Simulation summary

LDA predicts that Sn4GeTe5 (space group I4) has a cell volume of 591.3 Å³ and a number of formula units Z of 2.

r2SCAN+rVV10 gives Cs3Ag2CdCl9 (space group P-3m1) a cell volume (Z = 1) of 408.0 Å³.

PET-OMAD-S (machine-learned potential) predicts that In2NTi6 (space group P-3m1) has a conventional cell volume (Z = 1) of 141.9 Å³.

r2SCAN gives NaPt (space group R-3m) a conventional cell volume (hexagonal axes, Z = 3) of 99.06 Å³ and a volume per atom of 16.51 Å³.

vdW-DF2 predicts that Hf3PtS3Se5 (space group P3m1) has a conventional cell volume (12 atoms) of 310.6 Å³.

r2SCAN predicts that NbTc2Zr (space group Fm-3m) has a unit-cell volume of 267.7 Å³ and a number of formula units Z of 4.

PBEsol predicts that B2CdGeO6 (space group R-3) has a conventional cell volume (hexagonal axes, Z = 3) of 291.9 Å³.

GFN1-xTB (tight binding) gives Al3As5In4N2 (space group R3m) a volume of the unit cell (hexagonal axes) of 899.5 Å³ and a number of formula units Z of 3.

r2SCAN predicts that half-Heusler PdSbY (space group F-43m) has a volume of the conventional unit cell of 284.2 Å³ and a number of formula units Z of 4.

SevenNet-0 (machine-learned potential) predicts that CaZn3Ga (space group Fmm2) has a cell volume of 386.5 Å³ and a number of atoms in the cell of 20.

PBEsol gives Ba3Ca3Bi2SbH3 (space group R32) a unit cell volume (hexagonal axes) of 1005 Å³ and a number of formula units Z of 3.

r2SCAN predicts that CrSi31O64 (space group C2) has a cell volume (Z = 2) of 2761 Å³.

MACE-MPA-0 (machine-learned potential) gives ordered AgTa0.5Nb0.5O3 (space group R3) a unit cell volume (hexagonal axes, 30 atoms) of 380.4 Å³ and a volume per atom of 12.68 Å³.

PET-OMAD-S (machine-learned potential) gives Ge5Si6Sn (space group Cm) a unit cell volume of 530.5 Å³, a number of atoms in the cell of 24 and a volume per atom of 22.10 Å³.

LDA gives In3GaN4 (space group P3m1) a cell volume V of 114.0 Å³ and a number of atoms in the cell of 8.

r2SCAN gives Na2O4TlY (space group P2/m) a volume of the conventional unit cell (8 atoms) of 108.9 Å³ and a volume per atom of 13.61 Å³.